Ti2GaC MAX phase(10-11) surface in P6_3/mmc, #194, top layer C, then Ga and, on the other side, top layer Ga, then Ti by r2SCAN => average surface formation energy 2.38 J/m², tensile surface stress averaged over both faces and all in-plane directions 0.8 N/m
Hg4ZnTe5(10-11) surface in R3m, #160, top layer a half-occupied layer of Hg, then Te, Hg, Te, Hg, Te and Zn and, on the other side, top layer a half-occupied layer of Hg, then Te, Hg, Te and Zn by r2SCAN+rVV10 => average surface formation energy 0.38 J/m², tensile surface stress averaged over both faces and all in-plane directions 0.2 N/m
fct CoPt(001) surface, top layer Co, then Pt and, on the other side, top layer Pt, then Co by r2SCAN => average surface formation energy 2.19 J/m², tensile surface stress averaged over both faces and all in-plane directions 0.9 N/m
Cd2Ge2As3P(110) surface in C2, #5, top layer a half-occupied layer of As, then Cd by r2SCAN+rVV10 => average surface formation energy 0.80 J/m², tensile surface stress averaged over both faces and all in-plane directions 1.9 N/m
La3Ga5TaO14(10-10) surface in P321, #150, top layer 2 O, then O and, on the other side, top layer O, then Ga by r2SCAN => average surface formation energy 0.89 J/m², tensile surface stress averaged over both faces and all in-plane directions 1.4 N/m
V6GaSi(100) surface in Pm-3, #200, top layer V2Ga, then V and, on the other side, top layer V, then V2Si by r2SCAN => average surface formation energy 2.39 J/m², tensile surface stress averaged over both faces and all in-plane directions 2.4 N/m
TiNbFe4(110) surface in F-43m, #216, top layer 2 Fe, then TiNbFe2 and, on the other side, top layer TiNbFe2, then 2 Fe by r2SCAN => average surface formation energy 2.66 J/m², tensile surface stress averaged over both faces and all in-plane directions 1.8 N/m
MgSc2SnO6(11-20) surface in R3, #146, top layer O, then 2 O by r2SCAN => average surface formation energy 1.61 J/m², ESS − EV (filled surface states) 0.69 eV, depth of empty surface states below the conduction band minimum 0.63 eV, tensile surface stress averaged over both faces and all in-plane directions 1.7 N/m
cubic RbNiF3 in Pm-3m, (100) surface, ending in RbF over NiF2 and, on the other side, ending in NiF2 over RbF by r2SCAN+U => average surface formation energy 0.56 J/m², ESS − EV (filled surface states) 0.16 eV, depth of empty surface states below the conduction band minimum 0.51 eV, tensile surface stress averaged over both faces and all in-plane directions 1.2 N/m
Ti3AlC(010) surface in Cmcm, #63, top layer 2 Ti, then Ti and, on the other side, top layer 2 Al, then 2 Ti by r2SCAN => average surface formation energy 2.20 J/m², tensile surface stress averaged over both faces and all in-plane directions 1.8 N/m
Mg15Si(10-11) surface in P-6m2, #187, top layer Mg3Si, then 4 Mg and, on the other side, top layer 4 Mg, then 4 Mg and 4 Mg by r2SCAN => average surface formation energy 0.68 J/m², tensile surface stress averaged over both faces and all in-plane directions 1.1 N/m
Ba2Sc2Bi2S in I4/mmm, (101) surface, ending in ScS over Ba and, on the other side, ending in Ba over Bi by r2SCAN+rVV10 => average surface formation energy 0.77 J/m², tensile surface stress averaged over both faces and all in-plane directions 0.7 N/m